DFT results

Crystal  Space group  System  Theory  Remark  γ_surf [J/m2]  experiment
CaZnF4  I41/a  (112) surface, ending in F over 2 F  r²SCAN  -  0.62  -
Zr3ZnIn2 (103)  P4/mmm  terminated by Zr over ZrZnIn2  r²SCAN  -  1.46  -
LaCo4Ru (130)  Cmmm  -  r²SCAN  -  1.73  -
RbInTe2 (110)  I4/mcm  -  r2SCAN+rVV10  -  0.30  -
CsAg7Bi8F32 (213)  I4/mmm  -  r²SCAN  perhaps lowered by a distortion  0.35  -
Sc3SiN2 (20-21)  P63/mmc  -  r²SCAN  -  1.53  -
CaHgBr2 (11-20)  R-3m  6.2 Å thin film  MS-PBEl  doubtful: it includes the strain energy of another functional's geometry  0.20  -
perovskite manganese(II) titanate (100)  -  10.6 Å thin film  SOGGA  not the ground state; doubtful: it includes the strain energy of another functional's geometry  1.02  -
ZrNb2WN4 (11-20)  P3m1  5.9 Å thin film  PET-OMAD-S (machine-learned potential)  -  2.22  -
pyrite-type rhodium diselenide (111)  -  terminated by 3 Se over Se  r²SCAN  -  0.61  -
GdFe5Al4 (001)  Pmmm  -  r²SCAN  -  0.97  -
Nd3NS3 (101)  Pnma  -  r²SCAN  -  0.62  -
ZnSnN2  P3m1  (10-12) surface  r²SCAN  -  1.46  -
Ti2N2O  Cmc21  (010) surface, 9.0 Å film  HSE06  -  1.43  -
Sc4ZrAg5 (101)  P4/mmm  9.9 Å thin film  MACE-MPA-0 (machine-learned potential)  -  1.30  -
Cu3Ge2Nb2O12 (210)  Pn-3  -  r2SCAN+U  may be polar  1.46  -
Cu2HgSnSeS3 (20-1)  Cm  -  r²SCAN  -  0.42  -
calcite CaCO3  R-3c  (0001) surface, ending in half a plane of Ca over CO3  r²SCAN  -  0.78  CaCO3 (R-3c): surface energy = 0.23 J/m² (experimental)
Co2FeSi (210)  Fm-3m  -  r²SCAN  -  2.68  -
BaZnPF  P4/nmm  (102) surface, ending in ZnF over Ba  r²SCAN  -  0.52  -
Fe4GeAs3  Pm  (011) surface  r²SCAN  -  1.04  -
LiGdHg16Be2Se20 (101)  P1  -  r2SCAN+rVV10  perhaps lowered by a distortion  0.37  -
Fe3Al8 (10-1)  C2/c  -  r²SCAN  -  1.56  -
Ti6Ru7Be  R-3  (4-3-11) surface  r²SCAN  -  2.98  -